* cubic Y2O3 in Ia-3: r2SCAN+rVV10 cell volume 1186 Å³, number of formula units Z 16
* ZnHgSTe in P3m1: Stillinger-Weber (force field) volume of the unit cell 106.5 Å³, number of atoms in the cell 4, volume per atom 26.61 Å³
* SnGeC$_{3}$ in R3m: MACE-MPA-0 (machine-learned potential) cell volume (hexagonal axes) 380.0 Å³, number of formula units Z 6
* Al$_{34}$Fe$_{16}$Re in I4/m: DFT-r2SCAN cell volume (Z = 2) 1303 Å³
* AlNb$_{8}$Sb$_{5}$ in I422: DFT-r2SCAN unit cell volume (28 atoms) 565.0 Å³
* Pd$_{2}$SrAsP$_{3}$ in Imm2: DFT-r2SCAN conventional cell volume (14 atoms) 284.0 Å³, volume per atom 20.28 Å³
* Pb$_{2}$Pd$_{3}$S$_{2}$ in I2$_{1}$3: r2SCAN+rVV10 volume of the conventional unit cell 577.6 Å³, number of formula units Z 4, volume per atom 20.63 Å³
* AlCu$_{2}$Co in Pmmm: DFT-PBEsol cell volume V 45.60 Å³, number of formula units Z 1
* HfGe$_{2}$Si$_{3}$N$_{8}$ in C2: PET-OMAD-S (machine-learned potential) unit cell volume 305.2 Å³, number of formula units Z 2
* Sn$_{4}$NiCu in R$\bar{3}$m: SevenNet-l3i5 (machine-learned potential) unit cell volume (hexagonal axes, 18 atoms) 395.6 Å³
* HfAgSr$_{2}$S$_{5}$ in Cmc2$_{1}$: DFT-r2SCAN unit cell volume (Z = 4) 832.3 Å³
* CO$_{2}$ in C2/c: rVV10 unit cell volume (Z = 4) 182.0 Å³, volume per atom 15.16 Å³
* WO2 in P63/mmc: rVV10 unit-cell volume (Z = 2) 70.49 Å³, volume per atom 11.75 Å³
* Ni$_{2}$Na$_{2}$Rb$_{3}$F$_{12}$ in R3m: r2SCAN+U conventional cell volume (hexagonal axes) 859.0 Å³, number of formula units Z 3
* Sn$_{3}$Ga in Cmcm: DFT-r2SCAN cell volume 424.3 Å³, number of formula units Z 4, volume per atom 26.52 Å³
* AlZr$_{2}$Sc in P4/mmm: DFT (LDA) volume of the conventional unit cell 80.39 Å³, number of atoms in the cell 4, volume per atom 20.10 Å³
* MoCrLi$_{2}$O$_{4}$ in Pmc2$_{1}$: DFT-r2SCAN conventional cell volume 144.2 Å³, number of atoms in the cell 16
* MoTiN2 in P4/mmm: DFT-PBEsol unit cell volume 38.38 Å³, number of atoms in the cell 4
* trigonal Bi$_{2}$Ge$_{2}$Te$_{5}$: r2SCAN+rVV10 unit cell volume 279.7 Å³, number of formula units Z 1, volume per atom 31.08 Å³
* VAgF$_{5}$ in C2/c: r2SCAN+U unit cell volume 410.5 Å³, number of atoms in the cell 28, volume per atom 14.66 Å³
* BiNbO$_{5}$ in P4/n: DFT-r2SCAN volume of the conventional unit cell (14 atoms) 192.9 Å³, volume per atom 13.78 Å³
* YBO2Se in Cmc21: DFT-PBE cell volume (Z = 4) 396.4 Å³, volume per atom 19.82 Å³
* Cu$_{3}$SO$_{4}$F in P$\bar{4}$3m: DFT-PBEsol unit-cell volume (Z = 1) 97.94 Å³
* Cd3HgS2Te2 in R3m: PET-OMAD-S (machine-learned potential) unit cell volume (hexagonal axes) 703.6 Å³, number of atoms in the cell 24, volume per atom 29.31 Å³
* L12 Cu$_{3}$Au: SevenNet-l3i5 (machine-learned potential) conventional cell volume 53.72 Å³, number of formula units Z 1
* 6H-perovskite Ru$_{2}$FeBa$_{3}$O$_{9}$: r2SCAN+U cell volume 403.5 Å³, number of atoms in the cell 30
* Rh$_{2}$NpSb$_{2}$ in I4/mmm: DFT-PBE unit cell volume (Z = 2) 212.7 Å³
* GeMoO$_{5}$ in C2/m: r2SCAN+rVV10 unit cell volume (Z = 4) 318.9 Å³
* MgO: DFT-PBEsol unit-cell volume (Z = 4) 74.67 Å³
* MoW$_{3}$S$_{4}$Te$_{3}$Se in Pm: r2SCAN+D3(BJ) volume of the conventional unit cell 253.5 Å³, number of atoms in the cell 12, volume per atom 21.13 Å³
* NiCo$_{2}$Mo in I4/mmm: EAM (force field) (remark: doubtful: it relaxed to a cell whose proportions differ from the given one's by over 8%) conventional cell volume (8 atoms) 97.28 Å³, volume per atom 12.16 Å³
* SnHgAg$_{2}$Te$_{2}$Se$_{2}$ in C2: r2SCAN+rVV10 cell volume V (16 atoms) 482.6 Å³